Q: What does r2SCAN give for VFeRh14 in P4/mmm, tetragonal?
A: The density of states at the Fermi level is 1.09 per eV per atom.

Task: estimate the r2SCAN result for ScAgGe in P-62m.
Answer: density of states at the Fermi level 0.15 per eV per atom

Task: estimate the r2SCAN result for La2AgGa3 in Fmmm.
Answer: density of states at the Fermi level 0.68 per eV per atom

Q: What does r2SCAN give for TaNb2Mn8Al in P3m1?
A: The density of states at the Fermi level is 0.67 per eV per atom.